r2SCAN+rVV10 predicts that TaSe$_3$ (tantalum triselenide) (P2$_1$/m) has a computed band gap of 0.0 eV. Measurements on it find a band gap of 0 eV (a metal, no gap).